Computed values

At the r²SCAN with HSE06 band edges level, an interstitial tantalum atom in bixbyite In₂O₃ (remark: further charges may be stable) shows an unpaired-electron count n_unp at a net charge of +5 of 0.00 and an unpaired-electron count n_unp at a net charge of +4 of 1. At the r2SCAN level, SnBa₂F₈ (space group C2/m) shows an ion-clamped dielectric constant of 2.14, an ionic dielectric constant ε_ion of 4.32, a refractive index (RI) of 1.46, a birefringence Δn of 0.047, an electronic zero-frequency reflectivity R(0) of 0.035 and an αe of 13.3 Å³ per formula unit. At the r2SCAN level, Fe₆ScGe₆ (space group P6/mmm) shows a g(EF) of 0.41 per eV per atom. According to PBEsol, Be4ZnSe5 (space group R3m) has a volume of 18.0 Å3/atom.